Calculated properties

* As₄SeS₃Br₄ (Cm): rVV10 volume of the unit cell (24 atoms) 630.4 Å³, volume per atom 26.27 Å³
* PtMgLiGe (F4̄3m): DFT-PBEsol volume of the unit cell (16 atoms) 236.6 Å³, volume per atom 14.79 Å³
* tetragonal yttrium lithium fluoride: vdW-DF3-opt2 volume of the unit cell 287.0 Å³, number of formula units Z 4
* TaAuO₄ (P2₁/c): DFT-r2SCAN volume of the unit cell (12 atoms) 140.8 Å³
* Pb₂MgI₆ (C2/m): r²SCAN+rVV10 volume of the unit cell (18 atoms) 724.2 Å³
* Pt₅Ir₃ (P4/mmm): DFT-PBEsol volume of the unit cell 117.4 Å³, number of formula units Z 1, volume per atom 14.67 Å³
* Cu₂ScMg (P4/mmm): DFT-PBEsol volume of the unit cell (Z = 1) 63.86 Å³, volume per atom 15.97 Å³
* Cs2AuPI6 (P4/mmm): r²SCAN+D3(BJ) volume of the unit cell 378.8 Å³, number of formula units Z 1
* BaNi2Al (Pmmn): DFT-r2SCAN volume of the unit cell (8 atoms) 170.2 Å³
* Hg₅S₄Se (I4̄m2): RPBE volume of the unit cell (20 atoms) 587.5 Å³
* HgAu₂Cl₃I (P1): DFT-PBEsol (remark: doubtful: it relaxed to a cell whose proportions differ from the given one's by over 8%) volume of the unit cell (Z = 1) 205.7 Å³
* Pt2Ag (P-3m1): DFT-HSE06 volume of the unit cell 47.15 Å³, number of atoms in the cell 3
* Ag₂KAsBr₆ (R3): r²SCAN+rVV10 volume of the unit cell (hexagonal axes, Z = 3) 881.1 Å³
* TcSn₁₆Zr₇O₄₈ (P3̄1m): DFT-r2SCAN volume of the unit cell 873.4 Å³, number of formula units Z 1, volume per atom 12.13 Å³
* indium(III) nitride (P6₃/mmc): HSE12 volume of the unit cell 50.81 Å³, number of formula units Z 2, volume per atom 12.70 Å³
* SbInSe2Te (R3m): vdW-DF-C09 volume of the unit cell (hexagonal axes, 15 atoms) 421.2 Å³